Simulation summary

DFT-HSE06 predicts that Ni on Ge's site in Be2Ge2As3P (C2) has a (−/2−) defect level above the top of the valence band of 0.85 eV and a (−/2−) defect level below the bottom of the conduction band of 0.48 eV.